DFT results

thortveitite-type lutetium pyrosilicate(010), outermost layer Lu, subsurface 2 O, from the bulk band edges | r2SCAN meta-GGA | surface ionization energy 5.8 eV
Cu2MgGeSe4 (I-42m), (110) surface, ending in Se over 2 Cu, from the bulk band edges | r2SCAN meta-GGA | surface ionization energy 5.7 eV
monoclinic RbCdInBi2(11-1) (P2/m) | r²SCAN+rVV10 | surface ionization energy 3.6 eV
monoclinic Mg4W2O9(100) (C2/c), outermost layer Mg2O, subsurface 2 O and W2O2, from the bulk band edges | HSE06 hybrid DFT | surface ionization energy 3.1 eV
monoclinic Ba2SrSnSe4(10-1) (P2/m), outermost layer Se, subsurface BaSr, from the bulk band edges | r²SCAN+rVV10 | surface ionization energy 3.8 eV
monoclinic RbNaLi6Si2O8(100) (C2/m), outermost layer Rb, subsurface 2 O, from the bulk band edges | r2SCAN meta-GGA | surface ionization energy 4.0 eV
trigonal Al3SiCN3(11-20) (P3m1) | r2SCAN meta-GGA | surface ionization energy 5.2 eV
trigonal MoTeSe(0001) (P321) | r²SCAN+rVV10 | surface ionization energy 4.5 eV
PbSbO2I, (110)-oriented slab, ~11 Å thick, indexed on the ordered crystal's axes, outermost I replaced by Cl | HSE06 hybrid DFT | ionization potential 6.3 eV
orthorhombic CuMnCrO4(001) (Imma), outermost layer Cu, subsurface Mn2O4, from the bulk band edges | r2SCAN meta-GGA | surface ionization energy 4.6 eV
monoclinic Ca2Fe7O11(001) (C2/m), outermost layer CaO, subsurface O and Fe, from the bulk band edges | HSE06 hybrid DFT | surface ionization energy 3.0 eV
Ca2MnWO6 (P21/c), (001) surface, ending in O over 2 Ca, from the bulk band edges | r²SCAN+U | surface ionization energy 3.6 eV
hexagonal Y2BiCl(0001) (P63/mmc) | r2SCAN meta-GGA | surface ionization energy 3.1 eV
monoclinic ordered Sc0.125Ga0.875N(001) (Cm), outermost layer Ga2N2, subsurface Ga2N2 and ScGaN2, from the bulk band edges | r2SCAN meta-GGA | surface ionization energy 6.0 eV
monoclinic Pb2UTeO8(001) (P21/c), outermost layer O, subsurface Pb, from the bulk band edges | HSE06 hybrid DFT | surface ionization energy 6.6 eV
trigonal CdTiTeO6(11-20) (P312), 10.3-Å-thick slab | DFT (PBEsol) | surface ionization energy 7.5 eV
rhombohedral ordered Mg0.2Cd0.8S(01-120) (R3m), outermost layer MgCd4S5, subsurface MgCd4S5, from the bulk band edges | r²SCAN+rVV10 | surface ionization energy 6.2 eV
Ag2Cu2TeO6 (C2/m), (110) surface, ending in Cu over 2 O, from the bulk band edges | r2SCAN meta-GGA | surface ionization energy 5.6 eV
triclinic AuP10(011) (P-1), outermost layer P, subsurface 3 P, from the bulk band edges | HSE06 hybrid DFT | surface ionization energy 5.2 eV
monoclinic In3GaPAs3(010) (Cm), 6.3-Å-thick slab | r2SCAN meta-GGA | surface ionization energy 5.2 eV
pseudobrookite-type Sc2TiO5(001), 10.0-Å-thick slab | r2SCAN meta-GGA | surface ionization energy 7.7 eV
Cu3Ga2(SeO3)6 (P21/c), (001) surface, ending in O (out of SeO) over half a plane of O, Se (out of SeO) and 2 O, from the bulk band edges | HSE06 hybrid DFT | surface ionization energy 8.6 eV
monoclinic Sr6Te3SeS2(10-1) (C2/m), outermost layer Sr6Te3SeS2, subsurface Sr6Te3SeS2, from the bulk band edges | HSE06 hybrid DFT | surface ionization energy 4.7 eV
monoclinic SiO(SeO3) (P21), (001) facet | r²SCAN+rVV10 | surface ionization energy 7.1 eV
orthorhombic ScSeF(010) (Cmcm) | r2SCAN meta-GGA | surface ionization energy 5.5 eV
tetragonal TaTi2O6(001) (P42/mnm), 8.9-Å-thick slab | HSE06 hybrid DFT | surface ionization energy 4.7 eV
orthorhombic CaFeOSe(001) (Pnma), outermost layer Ca, subsurface Se, from the bulk band edges | r2SCAN meta-GGA | surface ionization energy 3.4 eV
orthorhombic InAl4S7(100) (Pmn21), outermost layer AlS2, subsurface AlS, from the bulk band edges | HSE06 hybrid DFT | surface ionization energy 6.5 eV
monoclinic BaMnB2O5(001) (P21/c), outermost layer Mn, subsurface O, from the bulk band edges | r²SCAN+U | surface ionization energy 4.7 eV
orthorhombic Sr3V2H2O5(101) (Immm), outermost layer a half layer of Sr, subsurface H, Sr and O, from the bulk band edges | HSE06 hybrid DFT | surface ionization energy 2.9 eV
orthorhombic CsCu2Br3(131) (Cmcm), outermost layer Cu, subsurface Br, from the bulk band edges | HSE06 hybrid DFT | surface ionization energy 5.7 eV
orthorhombic AgScSnS4(110) (Imma), outermost layer a half layer of Ag, subsurface 2 S, from the bulk band edges | r2SCAN meta-GGA | surface ionization energy 5.8 eV